DFT results

Compound, Symmetry, System, Theory, Remark, Result
IrCo2Ni2, "P4/m, #83", superlattice with 1/1 periodicity, PBEsol+DMFT, -, γel 37.460 mJ/(mol K²)
Rh3Te2, P21/m, -, DFT (r2SCAN), -, E_hull 9 meV/atom; E_coh per atom 4.48 eV per atom; density of states at the Fermi level 0.39 per eV per atom; band value of the electronic specific heat coefficient 4.55 mJ/(mol K²); density ρ 9.33 g/cm³; heat of formation with spin-orbit effects included -0.294 eV per atom
ScMgAl, P63/mmc, -, DFT (r2SCAN), -, E_hull 57 meV/atom; E_coh per atom 3.37 eV per atom; density of states at the Fermi level 0.70 per eV per atom; band value of the electronic specific heat coefficient 4.98 mJ/(mol K²); density ρ 2.60 g/cm³
amorphous Si0.61La0.34Al0.05O1.335N0.313, -, -, r2SCAN+rVV10, a learned potential made the glass, S_vib at T = 300 K 2.08 k_B per atom; energy of zero-point motion 88.0 meV/atom